Calculated properties

We ran r2SCAN meta-GGA on BiY$_2$ (I4/mmm) and found that its magnon bandwidth is 705 meV.

We ran r2SCAN meta-GGA on AlFeNb$_6$ (Pm$\bar{3}$) and found that its magnon bandwidth is 70 meV.